Formula  Space group  System  Theory  Remark  Result
baddeleyite-type ScOF  -  -  r²SCAN  -  electronic permittivity 3.51; ionic permittivity 8.75; refractive index 1.87; birefringence 0.181; reflectance below the gap 0.092; electronic polarisability 3.73 Å³ per formula unit
C14H19NO2  P21  -  r2SCAN+rVV10  -  volume 8.0 Å³/atom
La4 Si1 Te3  No. 221  (1 0 0) face  RPBE  on the La2SiTe side of (100), next to La and Si  energy of N2's fragments side by side in RPBE -1.48 eV
Ga1 Mo1 Pd6  No. 123  -  r²SCAN  -  shear modulus 78.8 GPa; Young's modulus 208 GPa; Poisson ratio 0.32; density 11.3 g/cm³; hydrostatic bulk modulus 194 GPa; universal anisotropy index 0.31
B1 Br2 Zr2  No. 166  -  r2SCAN+rVV10  -  field gradient Vzz (Zr) 0.39 ×10²¹ V/m²; field gradient's asymmetry (Zr) 0.00; quadrupole coupling size (Zr) 1.65 MHz; highest NQR line (Zr) 0.496 MHz; field gradient Vzz (B) 0.06 ×10²¹ V/m²; field gradient's asymmetry (B) 0.00
F5 Ga1 Mn1  No. 15  -  r2SCAN+U  -  isochoric specific heat at 298 K 0.669 J/(g K)
Hf1 Mg1 Zn4  No. 191  (10-10) face, terminated by 2 Zn, with MgHf beneath  r²SCAN  -  surface energy 1.74 J/m2
CaPd2Zn2  I4/mmm  -  r²SCAN  -  electrons per atom (filled shells, Pd 4d) 9.6; band centre from the Fermi level (filled shells, Pd 4d) -3.14 eV; electrons per atom (filled shells, Zn 3d) 10; band centre from the Fermi level (filled shells, Zn 3d) -7.38 eV
Mn2NbGa  Fm-3m  double counting: fixed, bands: r2scan, kelvin: 600  r2SCAN+DMFT at 600 K with a fixed double counting, paramagnetic  -  paramagnet's gap by DMFT 0.0 eV; paramagnet's largest lasting local moment along one axis by DMFT 1.34 μB; largest instantaneous local moment along one axis by DMFT 2.36 μB
TaNbPt2  Cmmm  -  r²SCAN  -  phonon-limited resistivity at 300 K 10.0 μΩ cm
Al2 B2 Mn3  No. 65  spin-paired calculation  PBEsol  -  density of states within about 0.4 eV of the Fermi level 0.885 states/eV per atom; energy relative to the ferromagnetic start 51.60 meV per Mn atom
Al1 Ba1 Nb1 O5  No. 15  Si_Al  r2SCAN with HSE06 band edges  further charges may be stable  unpaired electrons (charge +1) 0.00; unpaired electrons (charge 0) 1